CrPb3SeTe3 in R3m was studied in r2SCAN, where its unit cell volume (hexagonal axes) equals 730.2 Å³ and its number of atoms in the cell equals 24. Within PBEsol, Rb2SrCdSb2 in P-4m2 is found to have a unit cell volume (Z = 1) of 225.5 Å³ and a volume per atom of 37.59 Å³. L12 Ni₃Ge was studied in r2SCAN, where its unit cell volume equals 44.08 Å³ and its number of formula units Z equals 1. the yttrium gallium aluminum nitride YGaAl₂N₄ in P3m1, no. 156 was studied in PET-MAD-S 1.6 (machine-learned potential), where its unit cell volume (8 atoms) equals 99.49 Å³. Within r2SCAN, the bismuth scandium indium nitride BiSc₃In₂N₆ in P3m1, no. 156 is found to have a unit cell volume of 152.4 Å³ and a number of atoms in the cell of 12. LiTl2PdF6 in I4/mmm was studied in r2SCAN, where its unit cell volume equals 288.0 Å³, its number of atoms in the cell equals 20 and its volume per atom equals 14.40 Å³. Within r²SCAN+rVV10, PbSn₂Ge₂Te₃SeS in R3m, no. 160 is found to have a unit cell volume (hexagonal axes, 30 atoms) of 835.2 Å³. InBNP in P3m1, no. 156 was studied in MACE-MPA-0 (machine-learned potential), where its unit cell volume equals 56.86 Å³ and its number of formula units Z equals 1. Y₂Sc₂AlIn₃N₈ in P2, no. 3 was studied in CHGNet 0.3.0 (machine-learned potential), where its unit cell volume (16 atoms) equals 205.0 Å³. Within r²SCAN-L, GaSc2Au in Fm-3m is found to have a unit cell volume of 308.7 Å³ and a number of formula units Z of 4. Within PBEsol, GaAl3Sb3As in R3m is found to have a unit cell volume (hexagonal axes, 24 atoms) of 657.4 Å³ and a volume per atom of 27.39 Å³. Within r²SCAN+rVV10, the sodium tantalum sulfide NaTa₂S₄ in P3̄m1, no. 164 is found to have a unit cell volume (Z = 1) of 128.0 Å³ and a volume per atom of 18.28 Å³. ZrInSeS in R3m, no. 160 was studied in optB88-vdW, where its unit cell volume (hexagonal axes, Z = 3) equals 296.8 Å³ and its volume per atom equals 24.74 Å³. Within MACE-MPA-0 (machine-learned potential), the hafnium niobium nitride Hf₃NbN₄ in C2/m, no. 12 is found to have a unit cell volume of 184.1 Å³ and a number of formula units Z of 2. β-InSe in P63/mmc was studied in PET-MAD-S 1.6+D3(BJ) (machine-learned potential), where its unit cell volume (8 atoms) equals 235.5 Å³. the zirconium tantalum cobalt silicide ZrTaCoSi₂ in I4̄m2, no. 119 was studied in r2SCAN, where its unit cell volume equals 158.7 Å³ and its number of formula units Z equals 2.